Crystal & Symmetry & Method & T$_c$ using a Morel–Anderson pseudopotential μ* of 0.10 [K] & T$_c$ using a Morel–Anderson pseudopotential μ* of 0.16 [K] \\
\hline
C15 LaRh$_2$ & Fd$\bar{3}$m, #227 & r2SCAN & 0.00 & 0.00 \\
hexagonal AsNiPd & P$\bar{6}$2m, #189 & r2SCAN & 1.4 & 0.44 \\
cubic AsLa$_6$Mg$_{23}$ & Fm$\bar{3}$m, #225 & r2SCAN & 0.81 & 0.16 \\
MgPd5Zn2 & I4/mmm & r2SCAN & 0.00 & 0.00 \\